At the r2SCAN with HSE06 band edges level, N vacancy in Al17O21N3 in P1 (site 1a at 0.86 0.09 0.84, in the growth that favours it most) (remark: further charges may be stable) shows an energy of formation for net charge +3 with the electron chemical potential at the VBM of -5.23 eV, an energy of formation for net charge +2 with the electron chemical potential at the VBM of -3.87 eV, an energy of formation for net charge +1 with the electron chemical potential at the VBM of -2.05 eV, an energy of formation for net charge 0 with the electron chemical potential at the VBM of 3.40 eV and an energy of formation for net charge -1 with the electron chemical potential at the VBM of 9.19 eV.
At the r2SCAN level, ordered In$_{0.5}$Al$_{0.5}$P in P$\bar{4}$m2 shows a density-of-states mass of conduction electrons of 0.78 m₀, an effective density of states for electrons at T = 300 K of 1.7e+19 cm^-3, a ΔE to next CB of 0.00 eV, an effective mass (holes) of 0.47 m₀, a hole DOS effective mass of 1.1 m₀ and a hole effective density of states (Nv) at 300 K of 2.8e+19 cm^-3.
According to r2SCAN, Al2 Ga1 N3 in P6$_{3}$mc has a lowest optical-branch frequency at the BZ center (negative for an imaginary mode) of 92.67 1/cm, an orientation-averaged phonon thermal conductivity at 300 K of 163.6 W/m·K, a lattice thermal conductivity κ$_{⊥}$ (normal to c) at 300 K of 197.1 W/m·K, a c-axis lattice thermal conductivity at 300 K of 96.59 W/m·K and a mean κ$_{lat}$ of the monoisotopic crystal at T = 300 K of 172.0 W/m·K.
At the r2SCAN+rVV10 level, the (001) surface plane of orthorhombic GeS in Pnma (outermost layer S, subsurface Ge) shows an occupied surface-state level above the bulk VBM of 0.15 eV and an isotropic surface stress f (tensile positive) of 0.7 N/m.
At the HSE06 level, ordered Cd$_{0.4}$Hg$_{0.4}$Zn$_{0.2}$S in I$\bar{4}$m2 (-1% biaxial strain in the (001) plane) shows a strain perpendicular to the (001) plane of 1.349 %.
At the r2SCAN level, Na2BiS3 in P-1 shows a calculated minimum vertical band gap in the presence of SOC of 1.42 eV.
According to PBEsol, In8 Ni1 Sc2 in P4/mmm (remark: without LO-TO splitting) has an ω$_{max}$(Γ) of 201 1/cm.
According to r2SCAN+rVV10, AuAlTe2 in Cc has a C46 of -2.1 GPa.
According to CAM-B3LYP, CdSiAsP in I212121 (1 + 1 superlattice) has a calculated VBM–CBM gap of 4.47 eV.
At the HSE06 + SOC level, electrons in the conduction band of Cd1 O3 Zn2 in Cc shows a (S²σ/τ)_max at T = 300 K of 1.9 ×10¹⁰ W/(m K² s), a (S²σ/τ)_max at T = 600 K of 5.1 ×10¹⁰ W/(m K² s) and a (S²σ/τ)_max at T = 900 K of 9.3 ×10¹⁰ W/(m K² s).
At the r2SCAN level, Ag3 Al4 Ca2 Ga1 in P$\bar{4}$m2 shows a dip position in the reflection spectrum of 440 nm and a reflectance at the dip of 50 %.
According to r2SCAN+rVV10 shifted to the HSE06 gap, C$_{35}$H$_{24}$N$_{2}$O$_{14}$Rh$_{2}$ in P$\bar{1}$ has a photon energy hν at the 1 per micron onset of direct absorption of 2.82 eV, a calculated onset energy in excess of the band gap E$_{g}$ of 0.00 eV, a photon energy hν at the 10 per micron onset of direct absorption of 2.82 eV, a direct contribution to the absorption coefficient at 589 nm of 0.00 per μm and a limiting efficiency of a 0.5-micrometre-thick solar cell based on the direct absorption spectrum of 6.2 %.